Computed values

We ran r²SCAN on AuHf4SiC2 (P-6m2) and found that its perceptual lightness L* is 74, its CIE 1976 a* coordinate is -5, its color parameter b* is 0.00 and its CIELAB chroma is 5. When AlAg2Ca3 (P4/mmm) is calculated with r²SCAN, the perceptual lightness L* is 79, the CIE 1976 a* coordinate is 1, the color parameter b* is 8 and the CIELAB chroma is 8.